r2SCAN meta-GGA predicts that ZrRhIrIn in F-43m has a total magnetic moment per atom of 0.13 μB/atom. r2SCAN+rVV10 predicts that rhombohedral PbHgSe₂ in R3m has a calculated bandgap of 0.80 eV.